First-principles data

## AuAlSnTe4 [I-4], temperature: 600, bands: hse06, carriers: holes, doping: 19
AMSET without the carriers' screening of phonons (r2SCAN's bands fitted to HSE06's, with spin-orbit coupling) results
thermoelectric power from AMSET for 10¹⁹ holes/cm³ at 600 K: 243 μV K⁻¹

## Zn2TeS [I-42d], temperature: 600, bands: hse06, carriers: holes, doping: 19
AMSET without the carriers' screening of phonons (r2SCAN's bands fitted to HSE06's, with spin-orbit coupling) results
thermoelectric power from AMSET for 10¹⁹ holes/cm³ at 600 K: 382 μV K⁻¹
(S²σ)_max for hole doping (AMSET, T = 600 K): 9.3 μW/(cm K²)
p-type PF_max (AMSET, best axis, 600 K): 11.4 μW/(cm K²)
AMSET p-type PF_best/PF_worst at 600 K and the optimal doping for the best axis: 1.5
peak p-type ZT at 600 K with an assumed lattice thermal conductivity: 0.36